2H-AgCoO2 in P63/mmc by DFT-PBE -> unit cell volume (8 atoms) 89.96 Å³, volume per atom 11.25 Å³
cubic Ag2CuSn in Fm-3m by PET-OMat-S (machine-learned potential) -> cell volume V (Z = 4) 289.1 Å³
WMo6 in R-3m by r2SCAN+D4 -> unit cell volume (hexagonal axes) 327.2 Å³, number of formula units Z 3, volume per atom 15.58 Å³
tetragonal PbSn4SeTe4 in I4mm by DFT-PBE -> volume of the conventional unit cell (20 atoms) 655.7 Å³